With r2SCAN, we obtain for the (001) orthorhombic potassium barium orthophosphate surface (space group Pnma) (Ba-terminated, with 2 O beneath, from the bulk band edges) a surface electron affinity (EA) of -1.23 eV. Calculations on the (101) tetragonal Sr2MgRhO6 surface (space group I4/m) (terminated by half a plane of Mg, with O beneath, from the bulk band edges) with HSE06 yield a surface electron affinity (EA) of 4.02 eV. With HSE06, we obtain for the (100) surface of RbBaTaS4 (space group Pnma) (ending in Rb over 2 S, S, Ta and BaS, from the bulk band edges) a surface electron affinity (EA) of 2.56 eV. Calculations on the (100) tetragonal ordered Hg0.4Cd0.6Se0.2S0.8 surface (space group I-4m2) (Hg2Cd3SeS4-terminated, with Hg2Cd3SeS4 beneath, from the bulk band edges) with r2SCAN+rVV10 yield a surface electron affinity (EA) of 5.37 eV.